Computed values

Task: estimate the GGA-PBEsol result for OsNiF6 [R-3] (remark: other calculations of this phase find no net moment).
Answer: total magnetic moment 4.0 μB/formula unit

Q: What does r²SCAN+U give for AlTiBO5 [P2_1/c]?
A: The total magnetic moment is 0.00 μB/formula unit.